Simulation summary

Crystal & Space group & System & Functional & Result \\
\hline
SrSnZr2O6 & R3 & at 4 GPa & TM & calculated direct gap E_g,dir 2.961 eV \\
PtNiMnNb & Pmmm, orthorhombic & - & r2SCAN+SOC & spin part of the magnetisation 0.39 T \\